First-principles data

r²SCAN+rVV10 predicts that triclinic C10H4Cl2N2S (space group P-1, No. 2) has a volume of the unit cell of 469.3 Å³ and a number of atoms in the cell of 38.